LaCr2Si2C [P4/mmm, #123], (001) surface, top layer La, then Si and, on the other side, top layer Si, then Cr2C by r2SCAN -> mean surface energy 1.53 J/m², mean tensile surface stress averaged over directions 1.4 N/m
Sc4AgAl3 [Pmmm, #47], (011) surface, top layer ScAl, then ScAl and ScAl and, on the other side, top layer ScAg, then ScAl by r2SCAN -> mean surface energy 1.55 J/m², mean tensile surface stress averaged over directions 1.9 N/m
CeSi2P6 [Cmc21, #36], (110) surface, top layer 2 P, then CeSiP and, on the other side, top layer P, then 2 P by r2SCAN -> mean surface energy 0.93 J/m², mean tensile surface stress averaged over directions 0.8 N/m
UNiAl [P-62m, #189], (10-10) surface, top layer U, then Ni by r2SCAN -> mean surface energy 1.64 J/m², mean tensile surface stress averaged over directions 1.6 N/m
HfMoP [P-62m, #189], (11-20) surface, top layer Mo, then 2 Hf and, on the other side, top layer 2 Mo, then 3 P by r2SCAN -> mean surface energy 2.62 J/m², mean tensile surface stress averaged over directions 1.9 N/m
Mo2Se3S [P-6m2, #187], (0001) surface, top layer Se, then Mo, Se, Se, Mo, Se and S and, on the other side, top layer Se, then Mo, Se and S by r²SCAN+rVV10 -> mean surface energy 0.20 J/m², cleavage energy 25.1 meV/Å², mean tensile surface stress averaged over directions 0.0 N/m
Ag3TaTe2Se2 [Cmm2, #35], (001) surface, top layer a half-occupied layer of Ag, then 2 Se and, on the other side, top layer a half-occupied layer of Ag, then 2 Te by r²SCAN+rVV10 -> mean surface energy 0.41 J/m², empty surface states below conduction bottom 0.32 eV, mean tensile surface stress averaged over directions 0.1 N/m
MgSnAsP [Cc, #9], (110) surface, top layer a half-occupied layer of Mg, then As and Mg and, on the other side, top layer a half-occupied layer of Mg, then As and Sn by r²SCAN+rVV10 -> mean surface energy 0.96 J/m², mean tensile surface stress averaged over directions 0.7 N/m
SrRu2SiP [I4mm], (001) surface, ending in P over 2 Ru and, on the other side, ending in Sr over Si by r2SCAN -> mean surface energy 1.03 J/m², mean tensile surface stress averaged over directions 0.1 N/m
Ba6Ag2N [P21/c, #14], (010) surface, top layer Ba, then Ag and, on the other side, top layer Ba, then Ba by r2SCAN -> mean surface energy 0.39 J/m², mean tensile surface stress averaged over directions 0.3 N/m
Cr4GeTe8 [F-43m, #216], (111) surface, top layer Ge, then 4 Te and, on the other side, top layer Cr, then 3 Te by r²SCAN+rVV10 -> mean surface energy 0.46 J/m², mean tensile surface stress averaged over directions 0.4 N/m
TmPt2Si2 [I4/mmm, #139], (101) surface, top layer Pt, then Si and, on the other side, top layer Tm, then Pt by r2SCAN -> mean surface energy 1.42 J/m², mean tensile surface stress averaged over directions 1.2 N/m